* SiO2 (P6322): r²SCAN-L unit-cell volume 186.5 Å³, number of atoms in the cell 12, volume per atom 15.54 Å³
* AlSc2N3 (C2/m): PET-OMAD-S (machine-learned potential) unit cell volume (Z = 4) 247.7 Å³, volume per atom 10.32 Å³
* spinel Rh2CoO4: r²SCAN+U conventional cell volume 620.5 Å³, number of formula units Z 8
* PtPdSn4 (P4/mmm): SOGGA unit-cell volume 132.6 Å³, number of formula units Z 1